First-principles data

Cs3Bi2Cl9 [P-3m1] | r²SCAN+rVV10 | shear modulus G: 8.5 GPa | Young's modulus (Y): 21.6 GPa | lateral contraction ratio ν: 0.27 | volumetric mass density: 4.08 g/cm3 | B: 15.8 GPa | universal anisotropy index A^U: 0.04; vs experiment: Cs3Bi2Cl9 (Pnma): density 3.848 g/cm³ (298 K)
C14 Laves phase SmRu₂(0001) surface, terminated by a half-occupied layer of Ru, with Sm beneath | r²SCAN | workfunction: 2.54 eV
La2TiN3H [Immm] | r²SCAN | E_hull: 0.0 meV atom⁻¹ | cohesive energy: 5.65 eV per atom | volumetric mass density: 6.37 g/cm3
Hf2H4SeS3 [Cm] | r²SCAN+D3(BJ)-ATM (remark: doubtful) | electron effective mass m*: 0.62 mₑ
cadmium telluride [R3̄m, no. 166] | GLLB-SC | electron effective mass m*: 0.15 mₑ; vs experiment: CdTe (F-43m): electron mass 0.096 m_e (298 K, density-of-states)
LaMgRhSi2 [I-4m2] | r²SCAN (remark: metallic, and in good metals electrons carry most of the heat) | electronic heat conductivity λ_e at room temperature by the Wiedemann–Franz–Lorenz law: 29 W m-1 K-1 | bulk-to-shear modulus ratio: 1.73 | longitudinal sound velocity v_L: 5.82 km/s | sound velocity v_T (shear mode): 3.32 km/s | average sound speed v_avg: 3.69 km/s | Debye temperature: 413 K | minimum lattice thermal conductivity: 0.98 W m-1 K-1
TiTa₃Mo₄ [P4/mmm, no. 123] | r²SCAN | imaginary part of the dielectric constant due to interband transitions at 3 eV: 19 | imaginary part of the dielectric constant due to interband transitions at 5 eV: 17
amorphous Al0.6Mg0.4O1.11N0.12 on GaN | r²SCAN with hybrid band edges (remark: a learned potential made the glass) | hole injection barrier: 0.995 eV
Ca3Pd2Sn3 [C2/m], (010) surface, 4.6 Å film | PBEsol | surface formation energy: 1.04 J/m²
Hf₂FeSi₂ [C2/m, no. 12] | r²SCAN | shear modulus G: 105 GPa | Young's modulus (Y): 256 GPa | lateral contraction ratio ν: 0.22 | volumetric mass density: 9.95 g/cm3 | B: 154 GPa | universal anisotropy index A^U: 0.30
NbVC [P2₁/m, no. 11] | PET-OMat-S (machine-learned potential) (remark: without LO-TO splitting) | highest phonon wavenumber at q = 0 (without LO–TO splitting): 680 1/cm
V2(PO4)(P2O7) [P-1] | r²SCAN+U | elastic stiffness C45: -8.2 GPa | elastic stiffness C46: -0.3 GPa | elastic stiffness C56: -3.2 GPa
YCuAu₄Zn₂ [R3̄m, no. 166] | r²SCAN | incompressibility: 112 GPa
Mg₂In₃Ga [Pmm2, no. 25] | r²SCAN | unscreened Drude ħω_p: 8.31 eV | smallest eigenvalue of the unscreened plasma frequency tensor: 7.49 eV | lowest plasmon frequency: 11.61 eV | LSPR quality factor −ε′/ε″ (λ = 633 nm): 1.9 | solar-weighted absorptance of an optically thick sample: 13 % | visible light transmittance of a 10 nm film: 19 %
La₃ScO₆ [Cmc2₁, no. 36] | r²SCAN (remark: signs depend on the cell's orientation) | SHG coefficient d33: -4.99 pm/V | SHG coefficient d31: 2.72 pm/V | SHG coefficient d32: 2.46 pm/V
In₂GaN₃ [P6₁, no. 169] | r²SCAN | hydrogenic donor binding energy: 6.9 meV | a_B* of a hydrogen-like donor: 83.0 Å | total (electronic + ionic) dielectric constant ε_0 for screening of a point charge: 12.6